Task: estimate the DFT-r2SCAN result for MoPt₆Au (space group P4/mmm).
Answer: density of states at the Fermi level 0.85 per eV per atom

Task: estimate the DFT-r2SCAN result for CaSc₄Rh₅ (space group P4/mmm).
Answer: density of states at the Fermi level 0.28 per eV per atom

Q: What does DFT-r2SCAN give for Np₂Co₂In (space group P4/mbm)?
A: The density of states at the Fermi level is 1.00 per eV per atom.

Q: What does DFT-r2SCAN give for IrPt4 (space group I4/m)?
A: The density of states at the Fermi level is 1.47 per eV per atom.

Q: What does DFT-r2SCAN give for MgZrCdTl (space group Pmmm)?
A: The density of states at the Fermi level is 0.38 per eV per atom.

Q: What does DFT-r2SCAN give for Sr₂Ca₆Pt (space group Fm-3m)?
A: The density of states at the Fermi level is 0.57 per eV per atom.

Task: estimate the r2SCAN+rVV10 result for NiPtTe₂ (space group P3m1).
Answer: density of states at the Fermi level 0.60 per eV per atom

Q: What does DFT-r2SCAN give for Mg₇Al₃ (space group C2/m)?
A: The density of states at the Fermi level is 0.36 per eV per atom.